First-principles data

crystal & symmetry & method & result \\
\hline
LaInSeS & No. 6 & hybrid DFT (HSE06) & conventional cell volume (4 atoms) 102.0 Å³; volume per atom 25.49 Å³ \\
PbSn4Te5 & I4/mmm & DFT (PBE) & conventional cell volume (20 atoms) 665.9 Å³ \\
MoGeSi & I4mm & DFT (PBE) & conventional cell volume 86.88 Å³; number of atoms in the cell 6 \\
cubic aluminum trifluoride & - & DFT (PBEsol) & conventional cell volume (4 atoms) 47.68 Å³ \\
BaAlSi & No. 187 & DFT (r2SCAN) & conventional cell volume 83.45 Å³; number of formula units Z 1; volume per atom 27.82 Å³ \\
Mg2Cu5O7 & No. 44 & DFT (PBEsol) & conventional cell volume (Z = 2) 315.1 Å³; volume per atom 11.25 Å³ \\
LiNbO3-type FeInO3 & - & r2SCAN+U & conventional cell volume (hexagonal axes, 30 atoms) 340.2 Å³ \\
AuCu2Sn3 & No. 194 & DFT (r2SCAN) & conventional cell volume 240.1 Å³; number of atoms in the cell 12 \\
RbKNaCuF6 & No. 216 & LDA+U & conventional cell volume 524.8 Å³; number of atoms in the cell 40 \\
Li2SO4·H2O & No. 4 & DFT (LDA) & conventional cell volume 191.0 Å³; number of atoms in the cell 20; volume per atom 9.550 Å³ \\
ScInCrO5 & No. 36 & PBE+U & conventional cell volume (Z = 4) 418.6 Å³; volume per atom 13.08 Å³ \\
Kr & Fm-3m & SCAN+rVV10 & conventional cell volume 170.0 Å³; number of atoms in the cell 4 \\
KCuSe & P63/mmc & DFT (r2SCAN) & conventional cell volume (Z = 4) 288.7 Å³; volume per atom 24.06 Å³ \\
HfOSe & No. 129 & hybrid DFT (HSE06) & conventional cell volume 86.63 Å³; number of atoms in the cell 6; volume per atom 14.44 Å³ \\
Sr2MnO3 & Immm & HSEsol & conventional cell volume (Z = 2) 170.0 Å³ \\
Ag2MgGeS2Se2 & No. 42 & DFT (r2SCAN) & conventional cell volume (32 atoms) 770.1 Å³; volume per atom 24.07 Å³ \\